compound & space group & functional & result \\
\hline
hcp Mg & P63/mmc & PET-MAD-S 1.6 (machine-learned potential) & conventional cell volume 45.53 Å³; number of atoms in the cell 2; volume per atom 22.77 Å³ \\
Ba2SnZn & Fm-3m & HSE12+SOC & conventional cell volume (Z = 4) 592.0 Å³ \\
MoW2 & Fmmm & EAM (force field) & conventional cell volume (Z = 4) 190.1 Å³; volume per atom 15.84 Å³ \\
SSeSi & I2_12_12_1 & SevenNet-l3i5+D3(BJ) (machine-learned potential) & conventional cell volume 276.7 Å³; number of formula units Z 4 \\
CaCoGeRuSi & P4mm & vdW-DF2 & conventional cell volume (20 atoms) 358.8 Å³ \\
bismuth orthoniobate (BiNbO4) & Cmmm & GGA-PBEsol & conventional cell volume 168.2 Å³; number of atoms in the cell 12 \\
CoO6Sn2Zn & R3 & SevenNet-l3i5 (machine-learned potential) & conventional cell volume (hexagonal axes) 355.6 Å³; number of formula units Z 3; volume per atom 11.85 Å³ \\
PtSSb & P2_13 & vdW-DF2 & conventional cell volume (Z = 4) 281.9 Å³ \\
Ba2F6Zn & P-3m1 & SevenNet-0+D3(BJ) (machine-learned potential) & conventional cell volume (Z = 1) 134.9 Å³; volume per atom 14.99 Å³ \\
Ba3OSi & P6_3/m & HSEsol & conventional cell volume (10 atoms) 296.6 Å³; volume per atom 29.66 Å³ \\
molybdenum (Mo) & - & LAK & conventional cell volume 32.67 Å³; number of atoms in the cell 2; volume per atom 16.33 Å³ \\
CaO6PbZr2 & I-42m & r²SCAN & conventional cell volume 272.9 Å³; number of formula units Z 2 \\